Computed values

Within r2SCAN+rVV10 shifted to the HSE06 gap, orthorhombic Tl2InI3 [Immm, #71] is found to have a computed absorption onset energy minus bandgap of 0.08 eV, an E_onset (direct absorption, α = 10/μm) of 2.97 eV, a direct absorption coefficient at 589 nm of 0.23 per μm and an ideal PCE at 0.5 μm absorber thickness (direct transitions only) of 17.8 %. orthorhombic Al5Sb3Te3 [Pmm2, #25] was studied in r2SCAN+rVV10 shifted to the HSE06 gap, where its computed absorption onset energy minus bandgap equals 0.77 eV, its E_onset (direct absorption, α = 10/μm) equals 3.01 eV, its direct absorption coefficient at 589 nm equals 0.47 per μm and its ideal PCE at 0.5 μm absorber thickness (direct transitions only) equals 12.6 %. monoclinic YInSe3 [P21/m, #11] was studied in r2SCAN+rVV10 shifted to the HSE06 gap, where its computed absorption onset energy minus bandgap equals 0.29 eV, its E_onset (direct absorption, α = 10/μm) equals 3.20 eV, its direct absorption coefficient at 589 nm equals 0.026 per μm and its ideal PCE at 0.5 μm absorber thickness (direct transitions only) equals 14.2 %. Within r2SCAN shifted to the HSE06 gap, monoclinic CaYO2(O2) [Cm, #8] is found to have a computed absorption onset energy minus bandgap of 0.30 eV, an E_onset (direct absorption, α = 10/μm) of 2.67 eV, a direct absorption coefficient at 589 nm of 0.00 per μm and an ideal PCE at 0.5 μm absorber thickness (direct transitions only) of 12.6 %. monoclinic Cu2CdGeSe3S [Cm, #8] was studied in r2SCAN shifted to the HSE06 gap, where its computed absorption onset energy minus bandgap equals 0.03 eV, its E_onset (direct absorption, α = 10/μm) equals 2.00 eV, its direct absorption coefficient at 589 nm equals 12 per μm and its ideal PCE at 0.5 μm absorber thickness (direct transitions only) equals 30.5 %. Within r2SCAN+U shifted to the HSE06 gap, monoclinic K5UO5 [C2/m, #12] is found to have a computed absorption onset energy minus bandgap of 1.76 eV, an E_onset (direct absorption, α = 10/μm) of 4.98 eV, a direct absorption coefficient at 589 nm of 0.00 per μm and an ideal PCE at 0.5 μm absorber thickness (direct transitions only) of 0.7 %. Within r2SCAN+U shifted to the HSE06 gap, monoclinic Fe3O4 [P2/m, #10] is found to have a computed absorption onset energy minus bandgap of 0.32 eV, an E_onset (direct absorption, α = 10/μm) of 3.12 eV, a direct absorption coefficient at 589 nm of 3.4 per μm and an ideal PCE at 0.5 μm absorber thickness (direct transitions only) of 20.8 %. monoclinic Li2PbSiSe4 [Cm, #8] was studied in r2SCAN shifted to the HSE06 gap, where its computed absorption onset energy minus bandgap equals 0.12 eV, its E_onset (direct absorption, α = 10/μm) equals 2.74 eV, its direct absorption coefficient at 589 nm equals 0.00 per μm and its ideal PCE at 0.5 μm absorber thickness (direct transitions only) equals 10.7 %. Within r2SCAN shifted to the HSE06 gap, orthorhombic SrMn2S4 [Fdd2, #43] is found to have a computed absorption onset energy minus bandgap of 0.37 eV, an E_onset (direct absorption, α = 10/μm) of 1.81 eV, a direct absorption coefficient at 589 nm of 18 per μm and an ideal PCE at 0.5 μm absorber thickness (direct transitions only) of 21.8 %. Within r2SCAN shifted to the HSE06 gap, YPS [Pnma] is found to have a computed absorption onset energy minus bandgap of 0.05 eV, an E_onset (direct absorption, α = 10/μm) of 2.65 eV, a direct absorption coefficient at 589 nm of 6.3 per μm and an ideal PCE at 0.5 μm absorber thickness (direct transitions only) of 23.1 %. Rb2SnSb2Se6 [P-3] was studied in r2SCAN+rVV10 shifted to the HSE06 gap, where its computed absorption onset energy minus bandgap equals 0.37 eV, its direct absorption coefficient at 589 nm equals 2.4 per μm and its ideal PCE at 0.5 μm absorber thickness (direct transitions only) equals 20.9 %. Within r2SCAN shifted to the HSE06 gap with spin–orbit coupling, rhombohedral Ag3Bi3TiS8 [R-3m, #166] is found to have a computed absorption onset energy minus bandgap of 0.00 eV, an E_onset (direct absorption, α = 10/μm) of 1.35 eV, a direct absorption coefficient at 589 nm of 29 per μm and an ideal PCE at 0.5 μm absorber thickness (direct transitions only) of 32.8 %. Within r2SCAN shifted to the HSE06 gap with spin–orbit coupling, CaMgPuO6 [P-31c] is found to have a computed absorption onset energy minus bandgap of 0.00 eV, an E_onset (direct absorption, α = 10/μm) of 2.14 eV, a direct absorption coefficient at 589 nm of 6.5 per μm and an ideal PCE at 0.5 μm absorber thickness (direct transitions only) of 22.1 %. Within r2SCAN+rVV10 shifted to the HSE06 gap, monoclinic Na2BiAsSe4 [P2/m, #10] is found to have a computed absorption onset energy minus bandgap of 0.56 eV, an E_onset (direct absorption, α = 10/μm) of 2.10 eV, a direct absorption coefficient at 589 nm of 10 per μm and an ideal PCE at 0.5 μm absorber thickness (direct transitions only) of 17.3 %. CsNaPdSb2 [Cmcm] was studied in r2SCAN+rVV10 shifted to the HSE06 gap, where its computed absorption onset energy minus bandgap equals 0.02 eV, its E_onset (direct absorption, α = 10/μm) equals 1.26 eV, its direct absorption coefficient at 589 nm equals 45 per μm and its ideal PCE at 0.5 μm absorber thickness (direct transitions only) equals 31.4 %. Within r2SCAN shifted to the HSE06 gap, orthorhombic RbCu3Sc2S5 [Cmcm, #63] is found to have a computed absorption onset energy minus bandgap of 0.28 eV, an E_onset (direct absorption, α = 10/μm) of 2.73 eV, a direct absorption coefficient at 589 nm of 0.00 per μm and an ideal PCE at 0.5 μm absorber thickness (direct transitions only) of 13.5 %.